First-principles data

According to r2SCAN + SOC, electrons in K3HoV2O8 in P-3m1 has a maximum power factor divided by relaxation time at 300 K of 9.4 ×10¹⁰ W/(m K² s), a maximum power factor divided by relaxation time at 600 K of 21 ×10¹⁰ W/(m K² s) and a maximum power factor divided by relaxation time at 900 K of 27 ×10¹⁰ W/(m K² s).

At the r2SCAN+rVV10 level, P42/mnm RuO2(100) on Pm-3m HfIr3(110) shows an interface separation energy of 3.08 J/m², a closest atomic contact across the interface of 2.01 angstrom and a work function difference (RuO2 minus HfIr3) of 1.66 eV.

According to r2SCAN+rVV10, amorphous Si65La35 oxynitride with 55% N (remark: a learned potential made the glass) has a glass-limit thermal conductivity at 300 K from Cahill's formula of 1.0 W m-1 K-1, a κ_min (Cahill-Pohl, high-T limit) of 1.2 W m-1 K-1, a longitudinal wave velocity of 5.93 km s⁻¹ and a transverse sound speed c_T of 3.13 km s⁻¹.

At the r2SCAN meta-GGA level, La2Ni3P in No. 69 shows a spectral width of the indefinite-permittivity range of 0.00 eV and an average interband ε₂ between 800 and 2500 nm of 41.

At the HSE06 hybrid DFT level, Sr5PbS6 in C2/m shows a calculated bandgap of 3.38 eV.

According to r2SCAN meta-GGA, CsRbZrO3 in C2/c has a n(Cs 5p) per atom summed over filled states of 5.9, a barycentre of the filled part of the Cs 5p band referenced to the valence band edge E_v of -7.59 eV, a n(Rb 4p) per atom summed over filled states of 6.0, a barycentre of the filled part of the Rb 4p band referenced to the valence band edge E_v of -9.34 eV, a n(Zr 4d) per atom summed over filled states of 1.9 and a barycentre of the filled part of the Zr 4d band referenced to the valence band edge E_v of -2.04 eV.

According to r2SCAN meta-GGA, langasite-type lanthanum gallogermanate has a refractive index n_⊥ for polarisation normal to c of 1.950 and an index of refraction for c-polarized light of 1.952.

According to r2SCAN+rVV10, Li4I2BrCl in No. 31 has a CBM effective mass of 0.42 mₑ.

At the N12 level, InScN2 in P-3m1 (P-3m1 order with 25% unlike pairs) shows an enthalpy of formation of -0.65 eV atom⁻¹.

At the r2SCAN+U level, the (103) surface of La2NiO4 in I4/mmm (ending in half a plane of O over O and La) shows a calculated band gap energy at the crystal face of 1.73 eV.

According to r2SCAN+U, V7(PO4)6 in P-1 has a compression modulus of 128 GPa.

According to r2SCAN meta-GGA, CsSbO2 in No. 15 has an energy offset between the first and second valence bands of 0.97 eV.

At the r2SCAN+rVV10 level, cubic GaAs(111)B on a hexagonal CdS(10-10) substrate shows an interface separation energy of 1.05 J/m², a closest atomic contact across the interface of 2.34 angstrom and an interface dipole of -0.57 eV.

According to HSE06 hybrid DFT, Ag2OsBr6 in No. 148 has a calculated smallest direct band-gap energy E_g,dir of 1.17 eV.

According to r2SCAN meta-GGA, Cs2AcPu3O12 in No. 12 has a crystal binding energy relative to isolated atoms of 5.45 eV atom⁻¹, a theoretical density of 7.40 g/cm3 and a formation enthalpy with spin-orbit coupling of -2.827 eV atom⁻¹.

At the DFT (PBEsol) level, ordered SnS0.8Te0.2 in No. 166 shows a frequency of the lowest Γ-point optical mode (negative values denote imaginary frequencies) of 10.39 cm⁻¹.

At the r2SCAN+U level, BaSr2Fe2O6 in No. 139 (for T = 600 K) shows a κ_L along a in a single 100 nm grain of 2.2 W m-1 K-1, an intragrain lattice thermal conductivity along b for a grain size of 100 nm of 2.2 W m-1 K-1 and an intragranular κ_lat along the c axis (grain size 100 nm) of 1.6 W m-1 K-1.

At the r2SCAN meta-GGA level, Ba3CeAl2O8 in P-3m1 shows a mean atoms-in-molecules (AIM) charge on Ba of 1.58 e, a mean atoms-in-molecules (AIM) charge on Ce of 2.35 e, a mean atoms-in-molecules (AIM) charge on Al of 2.54 e and a mean atoms-in-molecules (AIM) charge on O of -1.52 e.

At the r2SCAN meta-GGA level, Sc4CoAs in No. 62 shows a shear modulus μ of 38 GPa and a Young's modulus E of 100 GPa.

At the MACE-MPA-0 (machine-learned potential) level, NiAgZn5 in No. 123 shows a c44 of 30.49 GPa, a ν (Hill average) of 0.402, a speed of sound (longitudinal, polycrystalline) of 3.723 km s⁻¹, a transverse acoustic velocity v_T in polycrystalline form of 1.509 km s⁻¹ and a Debye temperature from elastic constants of 204.6 K.

At the r2SCAN meta-GGA level, YMo2SbO9 in No. 15 shows an electron polaron coupling constant α of 4.13, an electron polaron binding energy of 236 meV, a hole Fröhlich coupling constant of 9.06 and a mean LO phonon frequency ω_LO of 54 meV.

According to r2SCAN+U, CrSi4O10 in No. 2 has a C44 of 35.4 GPa, a C55 of 27.8 GPa, a C66 of 21.5 GPa, a C14 of 2.9 GPa, a C15 of 1.2 GPa and a C16 of -20.3 GPa.

According to r2SCAN meta-GGA, Cu2Ga2TeS3 in No. 5 has an energy above the ground-state hull of 42 meV per atom, a crystal binding energy relative to isolated atoms of 3.65 eV atom⁻¹, a theoretical density of 4.95 g/cm3 and a formation enthalpy with spin-orbit coupling of -0.576 eV atom⁻¹.

According to r2SCAN+U+rVV10, NiTa2F12 in No. 2 (remark: without LO-TO splitting) has a highest-frequency Γ mode without LO–TO splitting of 738 cm⁻¹.

According to r2SCAN+rVV10, tetragonal Ba2ZnN2(001) on an orthorhombic FeSe2(101) substrate has an interface separation energy of 0.76 J/m², a closest atomic contact across the interface of 3.39 angstrom and an interface dipole of -2.90 eV.

According to PBE0, chalcopyrite copper aluminum disulfide in No. 122 has an enthalpy of formation of -1.00 eV atom⁻¹.

According to r2SCAN+U, Sr3Fe2RhO9 in No. 123 has a mean Bader basin volume V_Bader of Sr of 15.4 Å^3, a mean Bader basin volume V_Bader of Fe of 6.8 Å^3, a mean Bader basin volume V_Bader of Rh of 10.0 Å^3 and a mean Bader basin volume V_Bader of O of 11.8 Å^3.

At the r2SCAN meta-GGA level, ordered Mg0.75Zn0.25S in No. 156 shows a magnetic moment of 0.00 μ_B/atom.

At the HSE06 hybrid DFT level, HfRh4Zn2Si in P4/mmm shows a volume of 13.9 A^3/atom.

At the HSE06 hybrid DFT level, YMoO3 in No. 62 shows a magnetic moment of 0.00 μ_B/atom.

At the r2SCAN meta-GGA level, Y2MgCu2 in Cmmm shows an electronic density of states at the Fermi level N(E_F) of 0.72 per eV per atom.

At the r2SCAN+rVV10 level, C11H14Ag2I3NS2 in No. 2 shows a shear modulus μ of 5.3 GPa, a Young's modulus E of 14.1 GPa, a Poisson's ratio σ of 0.32, a theoretical density of 3.06 g/cm3, a bulk modulus of 12.7 GPa and a Ranganathan–Ostoja-Starzewski anisotropy index of 1.7.